Calculated properties

We ran r²SCAN on monoclinic Ca₂NpO₅ [C2/c] and found that its energy above hull is 13 meV/atom, its cohesive energy is 6.13 eV/atom, its density is 5.49 g/cm³ and its formation energy with spin-orbit coupling is -3.325 eV/atom.